MgCr2Cl6 (C2/m)
functional: hybrid DFT (HSE06)
largest local magnetic moment (spin contribution): 3.600 μ_B

Na3Ca2TaO6 (Fddd), Cl substituting for O (site 1 of 2), 1 in 12
functional: hybrid DFT (HSE06)
remark: doubtful: differences from other cells or methods may come from unequal k-meshes, smearings or other settings
largest local magnetic moment (spin contribution): 0.439 μ_B

TaCrSr2O6 (P4/mbm), spins antiparallel between neighbouring (100) planes
functional: PBEsol+SOC
largest local magnetic moment (spin contribution): 2.507 μ_B
largest single-atom μ_orb (magnitude): 0.027 μ_B

SnIrBaO6 (P312)
functional: hybrid DFT (HSE06)
largest local magnetic moment (spin contribution): 1.618 μ_B

NdLa3Te4Cl4 (P-1)
functional: DFT-PBEsol
largest local magnetic moment (spin contribution): 3.020 μ_B
energy relative to the ordered I4mm structure: 0.172 meV/atom

MoMnAs2 (Pmn21), 90-degree spiral spin configuration
functional: hybrid DFT (HSE06)
largest local magnetic moment (spin contribution): 3.664 μ_B

CrLiSe2(11-20) surface (R-3m), film 11.0 angstroms in thickness
functional: PBEsol+U+SOC
largest local magnetic moment (spin contribution): 3.521 μ_B
largest single-atom μ_orb (magnitude): 0.019 μ_B

K2Cu3Ge5O14 (P-1)
functional: r2SCAN+D3(BJ)
largest local magnetic moment (spin contribution): 0.690 μ_B